We ran r2SCAN+rVV10 on the V_Pb⁰ defect in KPb2BiSe2S2 in R-3m and found that its change in net spin moment caused by a single vacancy is 0.00 μ_B.
We ran r2SCAN on the V_Pt⁰ defect in scandium platinum germanide Sc2PtGe in Amm2 and found that its change in net spin moment caused by a single vacancy is 0.00 μ_B.
We ran r2SCAN+rVV10 on the V_Se⁰ defect in Ge4TeSe3 in R3m and found that its change in net spin moment caused by a single vacancy is 0.00 μ_B.
When a neutral Te vacancy in In2TeSe4 in I4/m is calculated with r2SCAN+rVV10, the change in net spin moment caused by a single vacancy is 0.00 μ_B.
We ran r2SCAN on the V_O⁰ defect in orthorhombic lanthanum gallate and found that its change in net spin moment caused by a single vacancy is 0.00 μ_B.
We ran r2SCAN on a neutral N vacancy in ZnMoN2 in P63mc and found that its change in net spin moment caused by a single vacancy is 1 μ_B.
When the V_O⁰ defect in scandium iridium oxide Sc2IrO6 in P321 is calculated with r2SCAN, the change in net spin moment caused by a single vacancy is 0.11 μ_B.